DFT results

C12H14FeN2O2S2 (#2)
functional: r2SCAN+rVV10
number of 2p electrons per carbon atom in filled states: 2.6
band center ε_2p − E_VBM of occupied C states: -6.36 eV
number of 2p electrons per oxygen atom in filled states: 4.4
band center ε_2p − E_VBM of occupied O states: -7.48 eV
number of 3p electrons per sulfur atom in filled states: 4.4
band center ε_3p − E_VBM of occupied S states: -2.17 eV

La8RuIrPt2 (#10)
functional: r²SCAN
number of 5d electrons per iridium atom in filled states: 7.9
band center ε_5d − EF of occupied Ir states: -2.92 eV
number of 5d electrons per platinum atom in filled states: 8.8
band center ε_5d − EF of occupied Pt states: -3.88 eV

Dy2RhSi3 (#194)
functional: r²SCAN
number of 5d electrons per dysprosium atom in filled states: 2.2
band center ε_5d − EF of occupied Dy states: -2.76 eV
number of 4d electrons per rhodium atom in filled states: 8.4
band center ε_4d − EF of occupied Rh states: -2.80 eV
number of 3p electrons per silicon atom in filled states: 2.9
band center ε_3p − EF of occupied Si states: -3.53 eV

RhAuBi6 (#12)
functional: r2SCAN+rVV10
number of 6p electrons per bismuth atom in filled states: 3.1
band center ε_6p − EF of occupied Bi states: -2.92 eV

C3H3AgN2O3S (P21/c)
functional: r2SCAN+rVV10
number of 2p electrons per nitrogen atom in filled states: 3.2
band center ε_2p − E_VBM of occupied N states: -5.70 eV
number of 1s electrons per hydrogen atom in filled states: 0.6
band center ε_1s − E_VBM of occupied H states: -7.73 eV
number of 3p electrons per sulfur atom in filled states: 1.2
band center ε_3p − E_VBM of occupied S states: -7.04 eV

Cs2Pm2US6 (#12)
functional: r2SCAN+rVV10
number of 5p electrons per cesium atom in filled states: 6.0
band center ε_5p − E_VBM of occupied Cs states: -8.87 eV
number of 5d electrons per promethium atom in filled states: 1.8
number of 6d electrons per uranium atom in filled states: 2.3
number of 5f electrons per uranium atom in filled states: 2.9
band center ε_5f − E_VBM of occupied U states: -0.72 eV

SAt2O6 (C2/c)
functional: r2SCAN+rVV10
number of 3p electrons per sulfur atom in filled states: 1.2
band center ε_3p − E_VBM of occupied S states: -7.20 eV
number of 6p electrons per astatine atom in filled states: 3.2
band center ε_6p − E_VBM of occupied At states: -2.96 eV
number of 2p electrons per oxygen atom in filled states: 4.8
band center ε_2p − E_VBM of occupied O states: -3.75 eV

BiRh3O6 (#65)
functional: r²SCAN
number of 6s electrons per bismuth atom in filled states: 1.7
band center ε_6s − EF of occupied Bi states: -9.87 eV
number of 6p electrons per bismuth atom in filled states: 1.3
band center ε_6p − EF of occupied Bi states: -5.41 eV
number of 4d electrons per rhodium atom in filled states: 7.3
band center ε_4d − EF of occupied Rh states: -2.73 eV

LaPd7Bi2 (#139)
functional: r²SCAN
number of 6s electrons per bismuth atom in filled states: 1.7
band center ε_6s − EF of occupied Bi states: -11.52 eV
number of 6p electrons per bismuth atom in filled states: 3.2
band center ε_6p − EF of occupied Bi states: -3.77 eV

SrCuPuO5 (#15)
functional: r2SCAN+U
number of 2p electrons per oxygen atom in filled states: 4.7
band center ε_2p − E_VBM of occupied O states: -2.96 eV

AlTi4S8 (#166)
functional: r²SCAN
number of 3p electrons per aluminum atom in filled states: 1.6
number of 3d electrons per titanium atom in filled states: 2.7
band center ε_3d − EF of occupied Ti states: -3.25 eV
number of 3p electrons per sulfur atom in filled states: 4.6
band center ε_3p − EF of occupied S states: -3.87 eV

Mg6Ag2Zn (#71)
functional: r²SCAN
number of 4d electrons per silver atom in filled states: 9.9
band center ε_4d − EF of occupied Ag states: -5.68 eV
number of 3d electrons per zinc atom in filled states: 10
band center ε_3d − EF of occupied Zn states: -7.55 eV

Sr4PdIr2O9 (#1)
functional: r²SCAN
number of 4d electrons per palladium atom in filled states: 8.6
band center ε_4d − E_VBM of occupied Pd states: -2.75 eV
number of 5d electrons per iridium atom in filled states: 6.7
band center ε_5d − E_VBM of occupied Ir states: -4.05 eV
number of 2p electrons per oxygen atom in filled states: 5.1
band center ε_2p − E_VBM of occupied O states: -3.86 eV

dicalcium aluminosilicate (Ca2Al2SiO7) (#4)
functional: r²SCAN
number of 3p electrons per aluminum atom in filled states: 0.7
band center ε_3p − E_VBM of occupied Al states: -3.16 eV
number of 3p electrons per silicon atom in filled states: 0.9
band center ε_3p − E_VBM of occupied Si states: -4.18 eV
number of 2p electrons per oxygen atom in filled states: 5.2
band center ε_2p − E_VBM of occupied O states: -2.20 eV

Ba3Y3MgSe8 (#166)
functional: r2SCAN+rVV10
number of 5p electrons per barium atom in filled states: 6.0
band center ε_5p − EF of occupied Ba states: -14.40 eV
number of 4d electrons per yttrium atom in filled states: 1.8
number of 4p electrons per selenium atom in filled states: 5.1
band center ε_4p − EF of occupied Se states: -3.74 eV

V2MnCo3Ga2 (#224)
functional: r²SCAN
number of 4s electrons per gallium atom in filled states: 1.2
band center ε_4s − EF of occupied Ga states: -8.07 eV
number of 4p electrons per gallium atom in filled states: 2.8
band center ε_4p − EF of occupied Ga states: -3.95 eV

Nb2V3Si (R-3m)
functional: r²SCAN
number of 4d electrons per niobium atom in filled states: 4.3
band center ε_4d − EF of occupied Nb states: -1.79 eV
number of 3d electrons per vanadium atom in filled states: 4.0
band center ε_3d − EF of occupied V states: -1.52 eV
number of 3p electrons per silicon atom in filled states: 3.0
band center ε_3p − EF of occupied Si states: -3.63 eV

Zn2In2S5 (#186)
functional: r2SCAN+rVV10
number of 3d electrons per zinc atom in filled states: 10
band center ε_3d − E_VBM of occupied Zn states: -6.84 eV
number of 5s electrons per indium atom in filled states: 0.9
band center ε_5s − E_VBM of occupied In states: -7.45 eV
number of 5p electrons per indium atom in filled states: 1.5
number of 3p electrons per sulfur atom in filled states: 4.9

BaLaS2F (#129)
functional: r2SCAN+rVV10
number of 5p electrons per barium atom in filled states: 5.9
band center ε_5p − E_VBM of occupied Ba states: -10.65 eV
number of 5d electrons per lanthanum atom in filled states: 1.7
band center ε_5d − E_VBM of occupied La states: -2.54 eV
number of 4f electrons per lanthanum atom in filled states: 0.2
band center ε_4f − E_VBM of occupied La states: -1.13 eV

Yb3Ir4Ge13 (Pm-3n)
functional: r²SCAN
number of 4s electrons per germanium atom in filled states: 1.4
band center ε_4s − EF of occupied Ge states: -8.64 eV
number of 4p electrons per germanium atom in filled states: 2.6
band center ε_4p − EF of occupied Ge states: -3.69 eV

Sc4Ni2Pd (#166)
functional: r²SCAN
number of 3d electrons per scandium atom in filled states: 1.9
band center ε_3d − EF of occupied Sc states: -1.92 eV
number of 3d electrons per nickel atom in filled states: 8.9
band center ε_3d − EF of occupied Ni states: -2.21 eV
number of 4d electrons per palladium atom in filled states: 9.2
band center ε_4d − EF of occupied Pd states: -4.03 eV

CaMg2Zn10 (Fmmm)
functional: r²SCAN
number of 3d electrons per zinc atom in filled states: 10
band center ε_3d − EF of occupied Zn states: -7.60 eV

ScMg3Ag (#12)
functional: r²SCAN
number of 3d electrons per scandium atom in filled states: 2.2
band center ε_3d − EF of occupied Sc states: -1.06 eV
number of 4d electrons per silver atom in filled states: 9.8
band center ε_4d − EF of occupied Ag states: -5.08 eV

Cs2Sb3O(PO4)3 (#2)
functional: r²SCAN
number of 3p electrons per phosphorus atom in filled states: 1.1
band center ε_3p − E_VBM of occupied P states: -5.45 eV
number of 2p electrons per oxygen atom in filled states: 5.0
band center ε_2p − E_VBM of occupied O states: -3.26 eV

NaTl2InI4 (#10)
functional: r2SCAN+rVV10
number of 6s electrons per thallium atom in filled states: 2.0
band center ε_6s − E_VBM of occupied Tl states: -5.11 eV
number of 6p electrons per thallium atom in filled states: 0.9
number of 5s electrons per indium atom in filled states: 1.9
band center ε_5s − E_VBM of occupied In states: -3.18 eV
number of 5p electrons per indium atom in filled states: 1.0

CuAu-ordered InAlAs2
functional: r2SCAN+rVV10
number of 5s electrons per indium atom in filled states: 1.0
band center ε_5s − E_VBM of occupied In states: -5.81 eV
number of 5p electrons per indium atom in filled states: 1.7
number of 3p electrons per aluminum atom in filled states: 1.7
number of 4s electrons per arsenic atom in filled states: 1.5
band center ε_4s − E_VBM of occupied As states: -10.75 eV

NaSc(HPO4)2 (Cc)
functional: r²SCAN
number of 3d electrons per scandium atom in filled states: 1.1
band center ε_3d − E_VBM of occupied Sc states: -3.27 eV
number of 1s electrons per hydrogen atom in filled states: 0.4
band center ε_1s − E_VBM of occupied H states: -7.29 eV
number of 3p electrons per phosphorus atom in filled states: 1.1
band center ε_3p − E_VBM of occupied P states: -4.92 eV

Ti8N5 (#115)
functional: r²SCAN
number of 3d electrons per titanium atom in filled states: 2.7
band center ε_3d − EF of occupied Ti states: -2.59 eV
number of 2p electrons per nitrogen atom in filled states: 4.2
band center ε_2p − EF of occupied N states: -5.46 eV

arsenic monosulfide (As4S4) (#15)
functional: r2SCAN+rVV10
number of 4s electrons per arsenic atom in filled states: 1.8
band center ε_4s − E_VBM of occupied As states: -10.26 eV
number of 4p electrons per arsenic atom in filled states: 3.0
number of 3p electrons per sulfur atom in filled states: 4.4
band center ε_3p − E_VBM of occupied S states: -2.96 eV

SrNi4In (#216)
functional: r²SCAN
number of 3d electrons per nickel atom in filled states: 8.9
band center ε_3d − EF of occupied Ni states: -1.54 eV
number of 5s electrons per indium atom in filled states: 1.4
band center ε_5s − EF of occupied In states: -5.86 eV
number of 5p electrons per indium atom in filled states: 2.4
band center ε_5p − EF of occupied In states: -3.10 eV

C10H11N3O (Cc)
functional: r2SCAN+rVV10
number of 2p electrons per carbon atom in filled states: 2.8
band center ε_2p − E_VBM of occupied C states: -5.18 eV
number of 1s electrons per hydrogen atom in filled states: 0.7
band center ε_1s − E_VBM of occupied H states: -5.96 eV
number of 2p electrons per oxygen atom in filled states: 4.7
band center ε_2p − E_VBM of occupied O states: -3.21 eV

C14H21BrO3 (P21)
functional: r2SCAN+rVV10
number of 4p electrons per bromine atom in filled states: 5.1
band center ε_4p − E_VBM of occupied Br states: -1.63 eV